Calculated properties

crystal  space group  case  functional  electronic heat capacity coefficient γ [mJ/(mol K²)]  measured
Ga₃Co₂Nb₃  P-62m  -  PBEsol+DMFT  29.680  -
CoRh₄La₂As₃  P-4m2  -  PBEsol+DMFT  38.58  -
RuY₂F₂  I4/mmm  -  PBEsol+DMFT  2.230  -
CoAlWTi₃  Amm2  -  PBEsol+DMFT  11.394  -
Ta2NbVN4  P-6m2  (11-20) surface, 4.3 Å film  PBEsol+DMFT  12.288  -
SrIrFeGe2  F222  -  PBEsol+DMFT  22.965  -
ZrNi4Sn  F-43m  -  PBEsol+DMFT  21.774  -
Sn₄CuCo₂(10-11) slab  R-3m  slab thickness = 10.5 Å  PBEsol+DMFT  23.982  -
Ga₄V₂Mg  I4/mmm  -  PBEsol+DMFT  14.525  -
AlNiCoNb  P4/nmm  -  PBEsol+DMFT  25.400  -
PdGe  P213  -  PBEsol+DMFT  0.902  -
VSe2  R3m  -  PBEsol+DMFT  11.679  -
Mg2CoSn  P63/mmc  +1% uniaxial strain along [11-20]  PBEsol+DMFT  7.852  -
NbPtSe2Te2  P-3m1  -  PBEsol+DMFT  8.376  -
Al₂Fe₃B₂(110) slab  Cmmm  slab thickness = 8.5 Å  PBEsol+DMFT  53.382  -
Ir₆FeCr  P4/mmm  superlattice with a 1 + 1 repeat  PBEsol+DMFT  45.400  -
MoW₉Ta₂  P-3m1  -  PBEsol+DMFT  9.11  -
TaSnTiS₆  R3  -0.8% equibiaxial strain in (0001)  PBEsol+DMFT  3.960  -
W₂VSi₆(110) slab  I4/mmm  slab thickness = 6.7 Å  PBEsol+DMFT  24.912  -
RhCaN  P4₂/mmc  -  PBEsol+DMFT  4.020  -
Sr2CuPd3P4  P-4m2  on the lattice of Sr2CuNi3P4  PBEsol+DMFT  8.17  -
Cr  Im-3m  -1% biaxial strain in the (001) plane  PBEsol+DMFT  1.861  unstrained Cr (Im-3m): Sommerfeld coefficient = 1.47 mJ/(mol K²) (low-temperature calorimetry)
AlTi₃C  Pm-3m  -  PBEsol+DMFT  7.580  -
Mo₃CrB₄  Cm  -  PBEsol+DMFT  12.808  -